Simulation summary

Within r2SCAN, Cu$_{2}$SnZr (space group P6$_{3}$/mmc) is found to have an atomic volume of 17 Å³ per atom.
Within r2SCAN, AlCr$_{3}$ (space group Immm) is found to have an atomic volume of 13 Å³ per atom.
Within r²SCAN+D3(BJ), a sheet of HfSe$_{4}$Te is found to have an ionisation energy of 5.8 eV.
Na(110) on LaB6(111) (calcium hexaboride structure) was studied in r²SCAN+rVV10, where its reversible work per unit area to separate the interface into two free surfaces equals 0.84 J/m^2, its W$_{adh}$ (upper limit 2 × metal surface energy) equals 0.53 J/m^2, its wetting angle equals 0 deg and its equilibrium interfacial distance d$_{0}$ equals 2.33 Å.
Within HSE06, the point defect Dy$_\text{i}$ in dysprosium sesquioxide (space group P-3m1) (remark: 4f levels left out) is found to have a trap level E$_{t}$ − E$_{v}$ (0/-1) of 5.65 eV and a trap depth E$_{c}$ − E$_{t}$ (0/-1) of 0.10 eV.
Holes in AlPSi (space group R3m) was studied in r²SCAN+SOC, where its S (900 K, doping 1e+18 cm⁻³) equals 642 μV/K, its S (900 K, doping 1e+19 cm⁻³) equals 448 μV/K, its S (900 K, doping 1e+20 cm⁻³) equals 254 μV/K and its S (900 K, doping 1e+21 cm⁻³) equals 92 μV/K.
In$_{4}$O$_{12}$Pb$_{3}$ (space group R3) was studied in r2SCAN, where its rigidity modulus equals 53 GPa and its Young modulus equals 142 GPa.
Within r2SCAN, the (10-10) facet of AlFe$_{2}$ (space group P-3m1) (half a layer of Al termination above Fe) is found to have an E$_{surf}$ of 2.5 J/m^2.
Within r2SCAN, Lu3Ir3Ga8 (space group Immm) is found to have a (ρλ)_max (worst transport axis) of 34.3 ×10⁻¹⁶ Ω m².
Within r2SCAN, MgO$_{6}$PtSr$_{3}$ (space group R-3c) is found to have an E(VB) − E(VB−1) of 0.10 eV.
Within r2SCAN, LaMg2GaSn (space group I4mm) is found to have a tin electric field gradient (V$_{zz}$) of 10.6 ×10²¹ V/m² and an asymmetry parameter of the electric field gradient at Sn of 0.00.
Within r2SCAN, CuZnO(AsO4) (space group Pnnm) is found to have a 3d-projected electron count per Cu site in the occupied bands of 9.0, a band center ε_3d − E$_{VBM}$ of occupied Cu states of -2.62 eV, a 3d-projected electron count per Zn site in the occupied bands of 9.9, a band center ε_3d − E$_{VBM}$ of occupied Zn states of -4.28 eV, a 4s-projected electron count per As site in the occupied bands of 0.5 and a band center ε_4s − E$_{VBM}$ of occupied As states of -9.13 eV.
RbSb$_{3}$Se$_{5}$ (space group P2$_{1}$/c) was studied in r²SCAN+rVV10 shifted to the HSE06 gap, where its calculated offset of the absorption onset above the band gap equals 0.04 eV, its direct absorption edge (α = 10 μm⁻¹) equals 2.16 eV, its direct-transition absorption coefficient α(589 nm) equals 7.2 per μm and its ideal PCE at 0.5 μm absorber thickness (direct transitions only) equals 26.3 %.
Be$_{2}$Eu$_{2}$O$_{7}$Si (space group P-42$_{1}$m) was studied in r2SCAN, where its first-neighbor distance r(Be–O) equals 1.56 Å, its first-neighbor distance r(Si–O) equals 1.63 Å and its first-neighbor distance r(Eu–O) equals 2.32 Å.
Within r2SCAN, Mg$_{8}$PdSn$_{2}$ (space group Immm) is found to have an electronic density of states at the Fermi level N(E$_{F}$) of 0.29 per eV per atom.
Zn impurity on the Ga site at the interface between HfN(111) and GaN(0001) (0.71×10¹⁴ cm⁻²) was studied in r2SCAN (remark: another sort of site lies lower; the reference site may not be converged; an idealized interface; this method failed its lab check on Si and Ge), where its interfacial segregation energy relative to bulk GaN equals -0.45 eV.
In$_{11}$Mo$_{12}$O$_{48}$V (space group Cmmm) was studied in HSE06, where its atomic volume equals 12 Å³ per atom.
CaSeTeY (space group R3m) was studied in r²SCAN+rVV10, where its (ρλ)_max (worst transport axis) equals 30.9 ×10⁻¹⁶ Ω m².
The (110) surface of In2V2O7 (space group Cm) (ending in O over V and, on the other side, ending in O over O and V) was studied in r²SCAN+U, where its average surface energy equals 1.10 J/m^2, its height of occupied surface states above the valence-band maximum (VBM) equals 0.29 eV and its tensile surface stress averaged over both faces and all in-plane directions equals 0.1 N/m.
Within HSE06, P$_{2}$ScTi$_{2}$Zr (space group I4mm) is found to have a calculated VBM–CBM gap of 0.0 eV.
Electrons in BaLaAgO3 (space group P21/m) was studied in HSE06+SOC, where its S (900 K, doping 1e+18 cm⁻³) equals -717 μV/K, its S (900 K, doping 1e+19 cm⁻³) equals -519 μV/K, its S (900 K, doping 1e+20 cm⁻³) equals -325 μV/K and its S (900 K, doping 1e+21 cm⁻³) equals -150 μV/K.
KMo$_{2}$O$_{14}$P$_{4}$ (space group P-1) was studied in HSE06, where its calculated direct band gap equals 1.07 eV.
NbNi$_{2}$ScSn$_{2}$ (space group Pmn2$_{1}$) was studied in r2SCAN, where its formation energy from the elements equals -0.6 eV atom⁻¹.
CaAlGeN3 (space group Cc) was studied in r2SCAN, where its formation energy from the elements equals -1.1 eV atom⁻¹.